Q: What does r2SCAN shifted to the HSE06 gap with spin–orbit coupling give for LiBiMgF<sub>6</sub> [P-31c, No. 163]?
A: The lowest photon energy with direct absorption coefficient α<sub>dir</sub> ≥ 1 μm⁻¹ is 5.54 eV, the calculated excess of the optical onset over the energy gap is 0.02 eV, the lowest photon energy with direct absorption coefficient α<sub>dir</sub> ≥ 10 μm⁻¹ is 5.63 eV, the α at 589 nm (direct transitions only) is 0.00 per μm and the ideal solar cell efficiency for a 0.5 μm thick absorber with direct absorption only is 0.0 %.

Task: estimate the r2SCAN+U result for the (110) face of La<sub>3</sub>MoO<sub>7</sub> [Cmcm, No. 63] (outermost layer half a plane of O, subsurface 3 O, from the bulk band edges).
Answer: valence band maximum below the vacuum level 4.7 eV

Q: What does r²SCAN give for Sr2AgIn2 [C2/m]?
A: The Sr 4d PDOS at E<sub>F</sub> (states/eV/Sr atom) is 0.48, the Ag 4d PDOS at E<sub>F</sub> (states/eV/Ag atom) is 0.053, the In 5s PDOS at E<sub>F</sub> (states/eV/In atom) is 0.028 and the In 5p PDOS at E<sub>F</sub> (states/eV/In atom) is 0.76.

Q: What does r²SCAN give for SnGe<sub>6</sub>As [P-3m1, No. 164]?
A: The volumetric mass density is 5.41 g cm⁻³, the energy relative to competing phases is 21 meV/atom, the cohesive energy (E<sub>coh</sub>) is 3.67 eV atom⁻¹ and the DOS at E<sub>F</sub> is 0.10 per eV per atom.